{"compound": "Pb2ScSbO6", "space_group": "R3", "method": "hybrid DFT (HSE06)", "calculated smallest direct gap [eV]": 4.12}
{"compound": "PdVO3", "space_group": "Cmcm", "method": "hybrid DFT (HSE06)", "calculated smallest direct gap [eV]": 2.36}